Calculated properties

| compound | symmetry | functional | remark | ⟨ε_∞⟩ | static refractive index n(0) averaged over directions | experiment |
|---|---|---|---|---|---|---|
| LaAlP2 | P3m1, No. 156 | DFT-PBEsol | doubtful | 11.38 | 3.373 | - |
| B1 lead(II) telluride | - | DFT (LDA) | doubtful | 28.55 | 5.343 | electronic permittivity = 34.2 (5.6e+16 carriers per cm³, 300 K, p-type), refractive index = 5.73 (extrapolated to infinite wavelength) |